Computed values

| Crystal | Space group | Theory | Result |
|---|---|---|---|
| tetragonal CoNi3 | P4/mmm | r²SCAN | logarithmic volume derivative of the magnetic moment 0.62 |
| SrZn | Cmcm | r²SCAN | logarithmic volume derivative of the magnetic moment -2.59; B 25.7 GPa |
| cubic Y12Ni6Zn | Im-3 | r²SCAN | logarithmic volume derivative of the magnetic moment 6.14; B 56.2 GPa |
| tetragonal La2Zn | I4/mmm | r²SCAN | logarithmic volume derivative of the magnetic moment 0.63; B 36.0 GPa |
| orthorhombic MoCo2Zn2 | Cmmm | r²SCAN | logarithmic volume derivative of the magnetic moment 1.73; B 127 GPa |
| tetragonal ordered Zr0.8Ti0.2Zn | P4/mmm | r²SCAN | logarithmic volume derivative of the magnetic moment 11.7; B 113 GPa |
| L12 Co3Pt | - | r²SCAN | logarithmic volume derivative of the magnetic moment 0.34; B 204 GPa |
| tetragonal CoIrGa2 | P4/mmm | r²SCAN | logarithmic volume derivative of the magnetic moment 2.37; B 210 GPa |